DFT results

Q: What does r2SCAN+U give for orthorhombic GdMnO₃?
A: The mean Gd Bader volume is 13.9 Å3, the mean Mn Bader volume is 7.7 Å3 and the mean O Bader volume is 12.2 Å3.

Task: estimate the derived from AMSET without the carriers' screening of phonons (r2SCAN's bands fitted to HSE06's, with spin-orbit coupling), and from the phonons' Boltzmann equation (r2SCAN) result for Ca3SnSe4 [P4/mmm].
Answer: peak p-type ZT at 600 K with the lattice thermal conductivity scaled from 300 K 0.276

Q: What does DFT (r2SCAN) give for LaCoAl₄Si₂ [P4/mmm] (remark: metallic, and in good metals electrons carry most of the heat)?
A: The bulk/shear modulus ratio is 1.50, the longitudinal sound velocity is 6.76 km/s, the transverse speed of sound is 4.02 km/s, the average acoustic velocity is 4.45 km/s, the θ_Debye is 512 K and the glass limit of κ_lat is 1.2 W/m-K.

Task: estimate the r2SCAN with HSE06 band edges result for a vacancy on the N sublattice (V_N) in CsCa(N₃)₃·H₂O [P1̄] (on the 2i (0.04, 0.82, 0.45) site).
Answer: ZPL position for hole capture by a center of charge 0 3.49 eV, Franck-Condon shift d_FC for capture of a hole by a center of charge 0 1.48 eV, average phonon energy ⟨ħω⟩ for hole trapping at a defect of charge 0 131 meV, classical barrier for nonradiative hole capture in charge state 0 0.68 eV, emission peak energy for radiative hole capture in charge state 0 2.01 eV and PL FWHM (300 K, hole capture, initial charge 0) 1.04 eV

Task: estimate the r2SCAN+rVV10 result for a trigonal Se(101̄0)/monoclinic Nb₂O₅(001) stack.
Answer: interface separation energy 0.29 J/m², shortest nearest-neighbour distance across the interface 2.78 angstrom and interface dipole -0.45 eV

Q: What does DFT (r2SCAN) give for Y₂Ir₅InB₂ [P4/mbm]?
A: The unscreened free-electron (Drude) plasma energy is 2.26 eV, the lowest bare plasma energy over all polarisations is 1.93 eV, the ħω of the lowest plasmon is 13.50 eV, the solar-weighted absorptance of an optically thick sample is 48 %, the luminous transmittance T_lum for a 10 nm thin film is 21 % and the hyperbolic bandwidth is 0.00 eV.

Task: estimate the r2SCAN with HSE06 band edges result for an Al-for-Mg substitution (Al_Mg) in chalcopyrite MgSiP₂ (at the allowed chemical potentials that minimize its formation energy) (remark: further charges may be stable).
Answer: formation energy ΔE_f with the Fermi level at the center of the bandgap 0.04 eV

Task: estimate the hybrid DFT (HSE06) result for a complex of a Ga-for-Zn substitution and a vacancy on the Zn sublattice (Ga_Zn–V_Zn) in wurtzite ZnO.
Answer: E_b (Ga_Zn⁺ + V_Zn⁰ ⇌ (Ga_Zn–V_Zn)⁺, positive = bound) 0.43 eV, E_b (Ga_Zn⁺ + V_Zn⁻ ⇌ (Ga_Zn–V_Zn)⁰, positive = bound) 0.75 eV and E_b (Ga_Zn⁺ + V_Zn²⁻ ⇌ (Ga_Zn–V_Zn)⁻, positive = bound) 1.06 eV